Calculated properties

When the Cu-Zn compound Cu₂Zn₃ (space group P3̄m1) is calculated with DFT (r2SCAN), the electric field gradient (EFG) Vzz at copper nuclei is -1.05 ×10²¹ V/m², the EFG asymmetry parameter η at the Cu site is 0.00, the magnitude of CQ(Cu) is 5.61 MHz and the highest Cu NQR frequency is 2.80 MHz.
We ran DFT (r2SCAN) on CaGa2 (space group P63/mmc) and found that its electric field gradient (EFG) Vzz at calcium nuclei is 0.31 ×10²¹ V/m², its EFG asymmetry parameter η at the Ca site is 0.00, its magnitude of CQ(Ca) is 0.309 MHz, its highest Ca NQR frequency is 0.066 MHz, its electric field gradient (EFG) Vzz at gallium nuclei is 4.25 ×10²¹ V/m² and its EFG asymmetry parameter η at the Ga site is 0.00.
We ran DFT (r2SCAN) on Sr3YIrO6 (space group R-3c) and found that its electric field gradient (EFG) Vzz at strontium nuclei is 4.02 ×10²¹ V/m², its EFG asymmetry parameter η at the Sr site is 0.40, its magnitude of CQ(Sr) is 29.6 MHz, its highest Sr NQR frequency is 4.87 MHz, its electric field gradient (EFG) Vzz at yttrium nuclei is -15.9 ×10²¹ V/m² and its EFG asymmetry parameter η at the Y site is 0.00.
When Cs₃MoS₃ (cesium molybdenum sulfide) (space group C2/m) is calculated with r2SCAN+rVV10, the electric field gradient (EFG) Vzz at molybdenum nuclei is -2.23 ×10²¹ V/m², the EFG asymmetry parameter η at the Mo site is 0.46, the magnitude of CQ(Mo) is 1.19 MHz and the highest Mo NQR frequency is 0.343 MHz.
We ran DFT (r2SCAN) on KTlUO₄ (potassium thallium uranium oxide) (space group I4mm) and found that its electric field gradient (EFG) Vzz at uranium nuclei is 39.7 ×10²¹ V/m² and its EFG asymmetry parameter η at the U site is 0.00.
When BaAgInTe₃ (barium silver indium telluride) (space group P2₁/m) is calculated with r2SCAN+rVV10, the electric field gradient (EFG) Vzz at indium nuclei is -7.53 ×10²¹ V/m², the EFG asymmetry parameter η at the In site is 0.22, the magnitude of CQ(In) is 141 MHz and the highest In NQR frequency is 23.3 MHz.
When Bi₂Pd₃RhO₈ (bismuth palladium rhodium oxide) (space group P1̄) is calculated with DFT (r2SCAN), the electric field gradient (EFG) Vzz at bismuth nuclei is -31.9 ×10²¹ V/m², the EFG asymmetry parameter η at the Bi site is 0.51, the magnitude of CQ(Bi) is 326 MHz, the highest Bi NQR frequency is 53.1 MHz, the electric field gradient (EFG) Vzz at rhodium nuclei is 4.86 ×10²¹ V/m² and the EFG asymmetry parameter η at the Rh site is 0.73.
When BaUCuAs3 (space group Cmcm) is calculated with r2SCAN+rVV10, the electric field gradient (EFG) Vzz at barium nuclei is -2.39 ×10²¹ V/m², the EFG asymmetry parameter η at the Ba site is 0.75, the magnitude of CQ(Ba) is 13.7 MHz, the highest Ba NQR frequency is 7.45 MHz, the electric field gradient (EFG) Vzz at copper nuclei is -0.77 ×10²¹ V/m² and the EFG asymmetry parameter η at the Cu site is 0.93.
We ran DFT (r2SCAN) on K₂RuO₄ (potassium ruthenium oxide) (space group Pnma) and found that its electric field gradient (EFG) Vzz at ruthenium nuclei is 0.53 ×10²¹ V/m², its EFG asymmetry parameter η at the Ru site is 0.48, its magnitude of CQ(Ru) is 5.95 MHz and its highest Ru NQR frequency is 1.71 MHz.
When WMoS₄ (tungsten molybdenum sulfide) (space group P6̄m2) is calculated with r2SCAN+rVV10, the electric field gradient (EFG) Vzz at tungsten nuclei is -17.7 ×10²¹ V/m², the EFG asymmetry parameter η at the W site is 0.00, the electric field gradient (EFG) Vzz at molybdenum nuclei is -7.80 ×10²¹ V/m², the EFG asymmetry parameter η at the Mo site is 0.00, the magnitude of CQ(Mo) is 4.15 MHz and the highest Mo NQR frequency is 1.24 MHz.
When RbFeVSe₃ (rubidium iron vanadium selenide) (space group P2₁/m) is calculated with DFT (r2SCAN), the electric field gradient (EFG) Vzz at vanadium nuclei is -5.75 ×10²¹ V/m², the EFG asymmetry parameter η at the V site is 0.35, the magnitude of CQ(V) is 7.22 MHz and the highest V NQR frequency is 1.53 MHz.
When Cs₄KLiGa₂F₁₂ (space group R3̄m) is calculated with DFT (r2SCAN), the electric field gradient (EFG) Vzz at potassium nuclei is -0.147 ×10²¹ V/m², the EFG asymmetry parameter η at the K site is 0.00, the magnitude of CQ(K) is 0.214 MHz, the highest K NQR frequency is 0.107 MHz, the electric field gradient (EFG) Vzz at lithium nuclei is 0.088 ×10²¹ V/m² and the EFG asymmetry parameter η at the Li site is 0.00.